Simulation summary

MACE-MPA-0 (machine-learned potential) predicts that KNaMgSiS4 (space group I222) (remark: doubtful: the cell and its end members may not have kept one structure) has an alloy formation enthalpy from the I-42m parent compounds Na$_{2}$MgSiS$_{4}$ and K$_{2}$MgSiS$_{4}$ of 5.670 meV per atom.